DFT results

1T-VTe2 (P-3m1) / PBE+D3(BJ) (remark: other calculations of this phase find no net moment) / magnetic moment per formula unit 0.74 μB
BaLaFeSnO6 (Pc) / r²SCAN+rVV10 (remark: not the ground state) / net magnetic moment 5.0 μB per formula unit
IrB (I41md) / DFT (r2SCAN) / net magnetic moment 0.00 μB/formula unit
Hf2Ti2Mn3Ir (Pmmm) / DFT (r2SCAN) (remark: doubtful; another spin order may be lower) / magnetic moment 1.40 μB/formula unit
NdCu4Si2 (P42/mnm) / DFT (r2SCAN) (remark: 4f moments left out) / net moment per formula unit 0.00 μB
KBa2Cu3As3 (P-62m) / r²SCAN+rVV10 / magnetic moment per formula unit 0.00 μB
MgGa2S4 (I-4) / DFT (r2SCAN) / total spin moment per formula unit 0.00 μB
Pb2Bi2Te5 (P-3m1) / HSE06+D3 / net moment per formula unit 0.00 μB
Ti3Nb2RhSn3 (P63/mcm) / DFT (r2SCAN) / net magnetic moment 0.60 μB per formula unit
Th2C3 (I-43d) / DFT (r2SCAN) / magnetic moment per formula unit 0.00 μB
NbCoRhZn (F-43m) / DFT (r2SCAN) / magnetic moment 0.00 μB per formula unit
NiP2 (Pnma) / DFT (r2SCAN) / total spin moment per formula unit 0.00 μB
Sr4Fe3PtO12 (Im-3m) / DFT (PBE) / magnetic moment 12.0 μB/formula unit
FeVO4-I / r²SCAN+U / magnetic moment per formula unit 0.00 μB
Sr2Cu2IrO5 (Pnnm) / DFT (r2SCAN) / total spin moment 0.00 μB/formula unit
InCrO3 (Pnma) / LDA+U (remark: not the ground state) / magnetic moment 3.0 μB/formula unit